Calculated properties

Calculations on Ni5Si3 in Amm2 with r2SCAN meta-GGA yield a spin polarization P of the electric current (P < 0 for minority spin) of 0.00 %, a lowest intraband plasma frequency over all polarization directions of 3.82 eV, a largest plasma energy ħω_p along any direction of 4.64 eV, a resistivity × mean free path (ρλ) of 13.1 10⁻¹⁶ Ω m², a ρλ along the best axis of 11.2 10⁻¹⁶ Ω m² and a product of bulk resistivity and mean free path along the least favourable axis of 18.6 10⁻¹⁶ Ω m².
With r2SCAN meta-GGA, we obtain for rhombohedral Ni4AlSi3 in R3 a spin polarization P of the electric current (P < 0 for minority spin) of 0.00 %, a lowest intraband plasma frequency over all polarization directions of 3.08 eV, a largest plasma energy ħω_p along any direction of 3.14 eV, a resistivity × mean free path (ρλ) of 23.4 10⁻¹⁶ Ω m², a ρλ along the best axis of 23.3 10⁻¹⁶ Ω m² and a product of bulk resistivity and mean free path along the least favourable axis of 23.5 10⁻¹⁶ Ω m².